crystal	space group	case	method	remark	result	experiment
rhombohedral CsNaGa<sub>2</sub>H<sub>8</sub>	R-3, #148	-	r²SCAN	-	convex hull distance ΔE<sub>hull</sub> 5 meV per atom; cohesion energy 2.39 eV atom⁻¹; volumetric mass density 2.52 g/cm³	-
moganite (SiO2)	C2/c	interstitial He	GGA-PBEsol	-	He binding energy (one added atom) -0.29 eV; ΔV on adding one He atom 10.0 Å3; change in total cell magnetisation on addition of one helium atom 0.00 Bohr magnetons	-
tetragonal FeIrAl<sub>2</sub>	P4/mmm, #123	-	r²SCAN	-	N(E<sub>F</sub>) with SOC 0.15 per eV per atom; cohesion energy calculated with SO coupling 5.15 eV atom⁻¹	-
hexagonal Ba<sub>2</sub>CuAgSb<sub>2</sub>	P-6m2, #187	superlattice with a 1 + 1 repeat	GGA-PBEsol	-	bulk modulus B<sub>0</sub> 48 GPa	-
monoclinic Na<sub>2</sub>TaNiSe<sub>4</sub>	C2/c, #15	-	r2SCAN+rVV10	-	volume per atom 25.7 Å3/atom	-
triclinic Li<sub>2</sub>MnV(PO<sub>4</sub>)<sub>2</sub>(OH)<sub>2</sub>	P-1, #2	-	r2SCAN+U	-	electron band mass 34.00 m_e	-
monoclinic Y<sub>5</sub>ScP<sub>6</sub>	C2/m, #12	-	r²SCAN	metallic, and in good metals electrons carry most of the heat	bulk-to-shear modulus ratio 1.42; longitudinal wave speed c<sub>L</sub> 6.49 km s⁻¹; speed of sound (transverse waves) 3.91 km s⁻¹; v<sub>m</sub> 4.32 km s⁻¹; θ<sub>D</sub> 458 K; minimum lattice thermal conductivity 1.0 W/mK	-
rhombohedral Pd<sub>3</sub>Si<sub>4</sub>	R-3m, #166	+2.4% isotropic strain within the (0001) plane	GGA-PBEsol	-	D(E) averaged from about 0.2 eV below to about 0.2 eV above E<sub>F</sub> 0.320 states/eV per atom; total energy per atom referenced to zero strain 13.26 meV per atom; ⟨σ<sub>∥</sub>⟩ (tension positive) 5.676 GPa	-
triclinic NaPr(SeO<sub>4</sub>)<sub>2</sub>	P-1, #2	V<sub>Na</sub> defect	HSE	further charges may be stable; 4f levels left out	trap level E<sub>t</sub> − E<sub>v</sub> (-/0) 0.68 eV; trap depth E<sub>c</sub> − E<sub>t</sub> (-/0) 5.10 eV	-
MgZrIr2	P4/mmm	-	r²SCAN	-	DOS at E<sub>F</sub> 0.29 per eV per atom	-
tetragonal CdSc<sub>2</sub>O<sub>2</sub>	I4/mmm, #139	-	r²SCAN	-	volume per atom 15.4 Å3/atom	-
monoclinic cesium bisulfate	-	-	HSE	-	theoretical smallest direct gap 7.45 eV; theoretical fundamental gap including spin–orbit effects 7.45 eV	-
monoclinic Y<sub>2</sub>ZnMnO<sub>6</sub>	P2<sub>1</sub>/c, #14	-	r2SCAN+U	-	elastic modulus c<sub>46</sub> 2.5 GPa	-
tetragonal KLaZrSnO<sub>6</sub>	P-42c, #112	-	r²SCAN	-	electron band mass 0.57 m_e	-
hexagonal Y<sub>3</sub>FeAl<sub>3</sub>Si<sub>2</sub>	P-62m, #189	-	r²SCAN	-	formation energy from the elements -0.65 eV atom⁻¹	-
orthorhombic CaLaAg<sub>4</sub>	Imm2, #44	-	r²SCAN	-	absorption cross section per unit volume of a small sphere in water from 400 to 700 nm 31 μm²/μm³; absorption cross section per unit volume of a small sphere in water from 700 to 1350 nm 5.1 μm²/μm³	-
rhombohedral ZrCu<sub>3</sub>NiGa	R3m, #160	-	PET-OMat-S (machine-learned potential)	-	volume per atom 13.8 Å3/atom	-
cubic Sc<sub>3</sub>FeN	Pm-3m, #221	-	MS2	-	net magnetic moment μ 0.16 μB per atom	-
D019 Ti3In	P63/mmc	-	r²SCAN	-	volumetric mass density 5.97 g/cm³; decomposition energy (negative if stable) 20 meV per atom; cohesion energy 4.29 eV atom⁻¹; density of states at the Fermi level 0.68 per eV per atom	-
monoclinic Zn<sub>3</sub>V<sub>2</sub>TeO<sub>10</sub>	P2<sub>1</sub>/c, #14	-	r²SCAN	-	shear modulus G 25.3 GPa; Young's modulus of elasticity 67.8 GPa; Poisson coefficient 0.34; volumetric mass density 4.48 g/cm³; incompressibility K 67.2 GPa; universal anisotropy index A^U 0.38	Zn3V2TeO10 (phase not stated): density 4.447 g/cm³ (calculated from X-ray cell)
rhombohedral CdGaSbSe	R3m, #160	-2% isotropic strain within the (0001) plane	GGA-PBEsol	-	total energy per atom referenced to zero strain 8.887 meV per atom; ⟨σ<sub>∥</sub>⟩ (tension positive) -2.207 GPa	-
tetragonal Nb<sub>3</sub>Si	-	-	GGA-PBEsol	-	electrical resistivity at 300 K 110.0 μΩ cm	-
Pb2Bi2S3Po2	P-3m1	-	r2SCAN+rVV10	-	volume per atom 29.9 Å3/atom	-
rhombohedral BiMg<sub>2</sub>GaO<sub>6</sub>	R3, #146	hole carriers	r2SCAN + SOC	-	thermopower S with 1e+18 carriers/cm³ at 300 K 754 uV/K; thermopower S with 1e+19 carriers/cm³ at 300 K 556 uV/K; thermopower S with 1e+20 carriers/cm³ at 300 K 359 uV/K; thermopower S with 1e+21 carriers/cm³ at 300 K 176 uV/K	-